Simulation summary

DFT (r2SCAN) run on LiNi3Ge [Cmcm, no. 63] finished: Li-site V_zz = -0.09 ×10²¹ V/m², asymmetry parameter of the electric field gradient at Li = 0.13, magnitude of the Li quadrupole coupling constant = 0.088 MHz, highest Li NQR frequency = 0.044 MHz, Ge-site V_zz = 0.63 ×10²¹ V/m², asymmetry parameter of the electric field gradient at Ge = 0.20